crystal  space group  system  theory  PD bandwidth [GHz]  photodiode quantum efficiency (QE) at 355 nm [%]  η × f_3dB [GHz]  saturation current density J_sat [A/cm²]
Sn7PbO16  Fmmm, orthorhombic  wavelength: 355, thickness: 2000, diameter: 50, bias: 3, gap: HSE06, bands: semilocal  a photodiode's simulation (drift-diffusion, with HSE06's gap and AMSET on r2SCAN's bands)  10.32  100  10.32  707.4